Computed values

compound, space group, functional, result
Ge2 In1 Rb1 Sn3, Cmc2_1, r²SCAN, volume of the unit cell (28 atoms) 848.1 Å³
La1 P2 Rh2, P4/nmm, r²SCAN, unit-cell volume 169.5 Å³; number of formula units Z 2
Cl1 Na1 O3, P2_1/m, GGA-PBEsol, cell volume V 139.2 Å³; number of formula units Z 2
Mn2 Sn1 V1, Fm-3m, r²SCAN, volume of the unit cell (16 atoms) 256.0 Å³
Cs1 Rb1 Se4 Te1, Cm, GGA-PBEsol, volume of the conventional unit cell (14 atoms) 461.1 Å³
Ga1 In1 Sb2, P3m1, AM05, unit cell volume (4 atoms) 127.3 Å³; volume per atom 31.83 Å³
Rb2AuF, R-3m, GAM, cell volume (hexagonal axes) 394.0 Å³; number of formula units Z 3
Pb6 Se5 Te1, P-6m2, GGA-PBEsol, unit cell volume 431.5 Å³; number of formula units Z 1
Ca1 F4 Pb1, P4/mmm, PET-OMAD-S (machine-learned potential), unit cell volume 90.90 Å³; number of formula units Z 1
Ge3N4, P31c, PET-MAD-S 1.6 (machine-learned potential), unit cell volume (28 atoms) 346.1 Å³; volume per atom 12.36 Å³
Ge2 Hg2 O5, C2, HSE06, volume of the unit cell (18 atoms) 344.3 Å³
TaNb2O6, P42/mnm, GGA-PBEsol, unit cell volume 211.2 Å³; number of formula units Z 2
Se1 Te3 Zn4, P-43m, PBE+U, volume of the unit cell 225.6 Å³; number of formula units Z 1
Ni2 Si2 Ta1, Fmmm, LDA, unit cell volume 247.4 Å³; number of formula units Z 4
cobalt trichloride (CoCl3), R-3, r2SCAN+U, "volume of the unit cell (hexagonal axes, Z = 6) 514.6 Å³; volume per atom 21.44 Å³"
CuNi4Al5, P4/mmm, r²SCAN, cell volume 119.6 Å³; number of atoms in the cell 10; volume per atom 11.96 Å³
N1 Ti3 Zn1, Pm-3m, MS1, unit-cell volume (5 atoms) 68.95 Å³
Nb1 O6 Sc1 Sn2, Imm2, GGA-PBEsol, volume of the unit cell (20 atoms) 275.4 Å³
Cu1 K4 P2, R-3m, MACE-MPA-0 (machine-learned potential), volume of the unit cell (hexagonal axes) 714.3 Å³; number of formula units Z 3
Ca2 Ir1 Zn6, P-3m1, r²SCAN, unit cell volume (Z = 1) 159.5 Å³
Cl1 La2 O4 Y1, P4/mmm, GGA-PBEsol, unit cell volume (8 atoms) 141.6 Å³
Mo5 Ni1 Si2, P-4m2, r²SCAN, conventional cell volume (8 atoms) 113.0 Å³; volume per atom 14.12 Å³
Au4InGe, P-6m2, PET-MAD-S 1.6 (machine-learned potential), unit cell volume (6 atoms) 111.9 Å³; volume per atom 18.65 Å³
Ge2 Sn1 Ta1, Pmc2_1, r²SCAN, cell volume V (8 atoms) 177.7 Å³